Calculated properties

OsCrKO6 (space group P312, #149) was studied in DFT (r2SCAN), where its bulk modulus divided by modulus of rigidity equals 2.19, its v_l equals 4.38 km/s, its transverse elastic wave velocity v_t equals 2.34 km/s, its mean sound velocity v_m equals 2.61 km/s, its T_Debye equals 317 K and its minimum lattice contribution to the thermal conductivity equals 0.84 W/m·K.